When NiPd₄Au (Pmmm) is calculated with r²SCAN, the Ni 3d contribution to N(EF) in states per eV per Ni atom is 0.83, the Pd 4d contribution to N(EF) in states per eV per Pd atom is 0.94 and the Au 5d contribution to N(EF) in states per eV per Au atom is 0.26. We ran r²SCAN on Sr₄Ir₂Ga₃ (C2/m) and found that its Sr 4d contribution to N(EF) in states per eV per Sr atom is 0.46, its Ir 5d contribution to N(EF) in states per eV per Ir atom is 0.39, its Ga 4s contribution to N(EF) in states per eV per Ga atom is 0.035 and its Ga 4p contribution to N(EF) in states per eV per Ga atom is 0.42. We ran r²SCAN on Ag₈Zn₄Bi (I4/mmm) and found that its Ag 4d contribution to N(EF) in states per eV per Ag atom is 0.039, its Zn 3d contribution to N(EF) in states per eV per Zn atom is 0.005, its Bi 6s contribution to N(EF) in states per eV per Bi atom is 0.025 and its Bi 6p contribution to N(EF) in states per eV per Bi atom is 0.68. We ran r²SCAN+U on AgMnF₅ (C2/c) and found that its Ag 4d contribution to N(EF) in states per eV per Ag atom is 0.79, its Mn 3d contribution to N(EF) in states per eV per Mn atom is 0.19 and its F 2p contribution to N(EF) in states per eV per F atom is 0.066. We ran r²SCAN on Zr₆CrSn₂ (P-62m) and found that its Zr 4d contribution to N(EF) in states per eV per Zr atom is 0.81, its Cr 3d contribution to N(EF) in states per eV per Cr atom is 0.41, its Sn 5s contribution to N(EF) in states per eV per Sn atom is 0.008 and its Sn 5p contribution to N(EF) in states per eV per Sn atom is 0.17. We ran r²SCAN on Hf₂V₃Si₄ (P2₁/c) and found that its Hf 5d contribution to N(EF) in states per eV per Hf atom is 0.37, its V 3d contribution to N(EF) in states per eV per V atom is 0.97 and its Si 3p contribution to N(EF) in states per eV per Si atom is 0.069. When Y₂MgCu₂ (P4/mbm) is calculated with r²SCAN, the Y 4d contribution to N(EF) in states per eV per Y atom is 1.64 and the Cu 3d contribution to N(EF) in states per eV per Cu atom is 0.088. When YMn₈Fe₄ (Cm) is calculated with r²SCAN, the Y 4d contribution to N(EF) in states per eV per Y atom is 0.65, the Mn 3d contribution to N(EF) in states per eV per Mn atom is 0.52 and the Fe 3d contribution to N(EF) in states per eV per Fe atom is 0.71. When Sm₉Ga₄ (I4/m) is calculated with r²SCAN, the Sm 5d contribution to N(EF) in states per eV per Sm atom is 0.84, the Ga 4s contribution to N(EF) in states per eV per Ga atom is 0.019 and the Ga 4p contribution to N(EF) in states per eV per Ga atom is 0.30. When Ti₂Te₃ (C2/m) is calculated with r²SCAN, the Ti 3d contribution to N(EF) in states per eV per Ti atom is 0.92, the Te 5s contribution to N(EF) in states per eV per Te atom is 0.013 and the Te 5p contribution to N(EF) in states per eV per Te atom is 0.15. When YZn3Al (I4mm) is calculated with r²SCAN, the Y 4d contribution to N(EF) in states per eV per Y atom is 0.80, the Zn 3d contribution to N(EF) in states per eV per Zn atom is 0.010 and the Al 3p contribution to N(EF) in states per eV per Al atom is 0.28. We ran r²SCAN on Li₂Ba₃TaO₆ (P-3m1) and found that its Ba 5d contribution to N(EF) in states per eV per Ba atom is 0.22, its Ta 5d contribution to N(EF) in states per eV per Ta atom is 0.030 and its O 2p contribution to N(EF) in states per eV per O atom is 0.022. When Nb₆NiC₄ (Cmcm) is calculated with r²SCAN, the Nb 4d contribution to N(EF) in states per eV per Nb atom is 0.57, the Ni 3d contribution to N(EF) in states per eV per Ni atom is 1.00 and the C 2p contribution to N(EF) in states per eV per C atom is 0.092. When CaCo₆Sb₄ (P-6m2) is calculated with r²SCAN, the Ca 3d contribution to N(EF) in states per eV per Ca atom is 0.11, the Co 3d contribution to N(EF) in states per eV per Co atom is 0.48, the Sb 5s contribution to N(EF) in states per eV per Sb atom is 0.024 and the Sb 5p contribution to N(EF) in states per eV per Sb atom is 0.18. When Ba2Pd2Ga (C2/c) is calculated with r²SCAN, the Ba 5d contribution to N(EF) in states per eV per Ba atom is 0.27, the Pd 4d contribution to N(EF) in states per eV per Pd atom is 0.13, the Ga 4s contribution to N(EF) in states per eV per Ga atom is 0.029 and the Ga 4p contribution to N(EF) in states per eV per Ga atom is 0.39. We ran r²SCAN on Pd8AgGa2 (C2/m) and found that its Pd 4d contribution to N(EF) in states per eV per Pd atom is 0.42, its Ag 4d contribution to N(EF) in states per eV per Ag atom is 0.054, its Ga 4s contribution to N(EF) in states per eV per Ga atom is 0.097 and its Ga 4p contribution to N(EF) in states per eV per Ga atom is 0.21.